r2SCAN meta-GGA run on monoclinic Mn2Ag2AsS6 in C2/m, ↑↓↑↓ spin stacking of (001) planes (remark: doubtful: it includes the strain energy of another functional's geometry) finished: energy relative to the ferromagnetic start = 3.66 meV per Mn atom
MS-PBEl run on hexagonal ZrMn6AlIn3Sn2 in P-6m2, ↑↓↑↓ spin stacking of (0001) planes (remark: doubtful: it includes the strain energy of another functional's geometry) finished: energy relative to the ferromagnetic start = 20.70 meV per Mn atom